Simulation summary

Crystal, Space group, Method, Remark, Result
Y₄Ir₃Au, "P4/mmm, #123", r2SCAN-L, -, unit cell volume 167.2 Å³; number of atoms in the cell 8; volume per atom 20.90 Å³
Mn₂PCl, "Cm, #8", MACE-MPA-0 (machine-learned potential), doubtful: it relaxed to a cell whose proportions differ from the given one's by over 8%, unit cell volume (Z = 2) 143.5 Å³; volume per atom 17.94 Å³
MgAl2, P-3m1, EAM (force field), -, volume of the conventional unit cell 55.43 Å³; number of formula units Z 1; volume per atom 18.48 Å³
Zr₃TiSe, "Pm-3m, #221", SCAN, -, unit-cell volume 120.7 Å³; number of atoms in the cell 5; volume per atom 24.14 Å³
CoGaSn, "Ima2, #46", BEEF-vdW, -, unit cell volume 200.5 Å³; number of atoms in the cell 12; volume per atom 16.71 Å³
MgHf₂Ni₄Al, "P312, #149", PET-OMat-S (machine-learned potential), -, cell volume 355.5 Å³; number of atoms in the cell 24
HoPt₂, "Fd-3m, #227", DFT (r2SCAN), -, unit-cell volume (Z = 8) 441.4 Å³
TiCu3Al4, P4/mmm, MS-PBEl, -, conventional cell volume 111.6 Å³; number of formula units Z 1; volume per atom 13.95 Å³
SnGeO₄, "P2₁/c, #14", MACE-MPA-0+D3(BJ) (machine-learned potential), -, unit-cell volume (12 atoms) 120.2 Å³; volume per atom 10.02 Å³
Ba₂TcO₄, "I4/mmm, #139", DFT (r2SCAN), -, unit-cell volume (Z = 2) 212.6 Å³; volume per atom 15.18 Å³
Li₃Br₂Cl, "Cmc2₁, #36", r2SCAN+rVV10, -, volume of the unit cell (24 atoms) 550.3 Å³
Cu₆InSn, "P-6m2, #187", DFT (r2SCAN), -, cell volume V 111.7 Å³; number of atoms in the cell 8
Sc₅Co₄Cu, "P4/mmm, #123", r2SCAN+rVV10, "doubtful: the cells may be in different spin or electronic states, so their differences needn't come from the stated change", unit cell volume (10 atoms) 151.5 Å³; volume per atom 15.15 Å³
Mg₃Rh₂Sb₄, "P-3m1, #164", r2SCAN+rVV10, -, unit cell volume 395.8 Å³; number of atoms in the cell 18
CsVOF₄, "Pnma, #62", PBE+U, -, volume of the conventional unit cell (28 atoms) 529.8 Å³
Ge3HfO8, Immm, PET-MAD-S 1.6 (machine-learned potential), -, unit cell volume 243.9 Å³; number of atoms in the cell 24
Cs₄Au₃Ag, "Pmm2, #25", rev-vdW-DF2, -, unit cell volume 328.5 Å³; number of atoms in the cell 8
TiSn2TaSe5S3, Pm, rev-vdW-DF2, -, cell volume V 285.0 Å³; number of atoms in the cell 12
SnV₂O₇, "Pa-3, #205", DFT (r2SCAN), -, unit cell volume (Z = 4) 674.8 Å³
Rb₂AgNiF₆, "Fm-3m, #225", PBE+U, -, unit-cell volume 628.0 Å³; number of atoms in the cell 40
Zr2GeTe, R3m, DFT (r2SCAN), -, conventional cell volume (hexagonal axes) 272.2 Å³; number of formula units Z 3; volume per atom 22.68 Å³
TaSi, "Cmcm, #63", HISS, -, conventional cell volume 119.4 Å³; number of atoms in the cell 8
elpasolite Rb₂KFeF₆, -, WC, -, volume of the unit cell 695.2 Å³; number of atoms in the cell 40; volume per atom 17.38 Å³
Ru, "P6₃/mmc, #194", DFT-PBE, -, volume of the unit cell (4 atoms) 55.22 Å³; volume per atom 13.81 Å³